DFT results

Crystal  Symmetry  Method  Result
SrIn$_2$As$_2$ (strontium indium arsenide)  P6$_3$/mmc  r²SCANh  cell volume V (10 atoms) 283.3 Å³
HfIr3  Pm-3m  r²SCAN  cell volume V 61.26 Å³; number of formula units Z 1